Ag7ZrF15 (space group Cm) | HSE06 | E_form: -1.7 eV per atom
PaH2 (space group Fm-3m) | r2SCAN | largest site-resolved magnetic moment: 0.82 μ_B | magnetic polarization J: 0.00 T | absolute value of the spin polarization at E_F: 0.0 % | ferromagnetic stabilization energy relative to the lowest competing magnetic order: -94 meV per magnetic atom
RbFe2F6 (space group Imma) | r2SCAN | density: 3.68 g/cm^3 | cohesion energy: 4.40 eV per atom | DOS(E_F): 0.70 per eV per atom
NaAgCl4 (space group P-1) | r2SCAN+rVV10 | net spin moment: 0.0 Bohr magnetons per atom
NaLiAl2Se4 (space group I-4) | DD-RSH-CAM with spin-orbit coupling | calculated band gap: 4.8 eV
AgI (space group F-43m) | PBE | Voigt–Reuss–Hill shear modulus: 6.07 GPa | isotropic Young's modulus in the Voigt–Reuss–Hill (VRH) scheme: 16.89 GPa | c11: 30.41 GPa | c12: 23.81 GPa | c44: 9.11 GPa | ν_H: 0.392 [measured: AgI (β, P63mc): shear modulus = 4.4 GPa, Young's modulus = 12 GPa, Poisson's ratio = 0.4]
elpasolite Cs2NaBiF6 (space group Fm-3m) | r2SCAN+rVV10 | density: 5.43 g/cm^3 | formation energy ΔE_cp relative to the most competing phases: -19 meV per atom | cohesion energy: 3.97 eV per atom
zinc-doped AlSb with a dopant concentration of 10^17.55 cm⁻³, grown at 400 °C and anion share 0.3 | HSE (33% exact exchange) defect energies in mass action | log10 hole carrier concentration (cm-3): 17.48 | supersaturation (μ − μ_sat): -0.266 eV
NaHoTi2O6 (space group Pmn21) | PBEsol (remark: 4f moments left out) | net spin moment: 0.0 Bohr magnetons per atom
Sc4Ni3PdSb4 (space group P-43m) | PET-OMAD-S (machine-learned potential) | compression modulus: 105 GPa
trigonal Te (space group P3_221) | PBE | calculated energy gap between occupied and unoccupied states: 0.134 eV
CuSbF5 (space group P2_1) | PBEsol | energy width of the frontier d-orbital band: 1.35 eV | largest hopping integral in the frontier d bands: 0.173 eV | effective lattice dimensionality set by the strong intersite hopping amplitudes: 2 | energy spread of the frontier d-orbital levels: 0.00 eV